## CuZnBr3 (C2/m)
r2SCAN+rVV10 results
volume per atom: 26.4 Å^3/atom